Computed values

ZrIrP (F-43m) by r²SCAN => lowest optical phonon frequency at Γ (imaginary shown as negative) 197.0 cm⁻¹, lattice thermal conductivity at 300 K, averaged over x, y and z 8.762 W m-1 K-1, isotropic average of the lattice thermal conductivity tensor at 300 K in the absence of isotopic disorder 8.866 W m-1 K-1
WPt5 (P-62m), at 1.5 GPa by CHGNet 0.3.0 (machine-learned potential) => lowest optical phonon frequency at Γ (imaginary shown as negative) 61.46 cm⁻¹
CrCo2CuN (P4/mmm) by SevenNet-l3i5 (machine-learned potential) => lowest optical phonon frequency at Γ (imaginary shown as negative) 98.78 cm⁻¹
hexagonal gallium mononitride by GFN1-xTB (tight binding) => lowest optical phonon frequency at Γ (imaginary shown as negative) 97.19 cm⁻¹
Ba4MgAl (P4/mmm), on the lattice of Ba4MgIn by PBEsol => lowest optical phonon frequency at Γ (imaginary shown as negative) 28.65 cm⁻¹
HfZrCo4 (P-3m1) by PBEsol => lowest optical phonon frequency at Γ (imaginary shown as negative) 77.81 cm⁻¹
Ag4Al (Immm) by r²SCAN => lowest optical phonon frequency at Γ (imaginary shown as negative) 57.69 cm⁻¹
HgZn3SeTe3 (Pmm2) by SevenNet-l3i5 (machine-learned potential) => lowest optical phonon frequency at Γ (imaginary shown as negative) 26.49 cm⁻¹
Sc4Co (I4/m), -0.5% biaxial strain in the (100) plane by r²SCAN => lowest optical phonon frequency at Γ (imaginary shown as negative) 94.74 cm⁻¹
FeGa2Se4 (P-42m) by r²SCAN (remark: not the ground state; doubtful) => lowest optical phonon frequency at Γ (imaginary shown as negative) 76.08 cm⁻¹
CaZn2In (P4/mmm) by r²SCAN => lowest optical phonon frequency at Γ (imaginary shown as negative) 42.43 cm⁻¹
InGaN2 (R-3m), on the lattice of ScGaN2 by PBEsol => lowest optical phonon frequency at Γ (imaginary shown as negative) 154.4 cm⁻¹
HfTi3Mo2Pt2 (I4mm), -1.2% biaxial strain in the (110) plane by PET-OMat-S (machine-learned potential) => lowest optical phonon frequency at Γ (imaginary shown as negative) 62.41 cm⁻¹
FeSi-type cobalt monosilicide by PBEsol => lowest optical phonon frequency at Γ (imaginary shown as negative) 200.2 cm⁻¹
InNbO4 (P2/c), +3% shear strain between [100] and [010] by HSE06 => lowest optical phonon frequency at Γ (imaginary shown as negative) 117.0 cm⁻¹
Co5NiCu (I4mm) by PET-OMat-S (machine-learned potential) => lowest optical phonon frequency at Γ (imaginary shown as negative) 91.53 cm⁻¹